Li$_3$SF in Pm$\bar{3}$m
functional: r²SCAN
unit cell volume (Z = 1): 56.70 Å³

ordered CdTe$_{0.25}$S$_{0.75}$ in P$\bar{4}$3m
functional: PBEsol+D3(BJ)
unit cell volume (8 atoms): 211.7 Å³
volume per atom: 26.47 Å³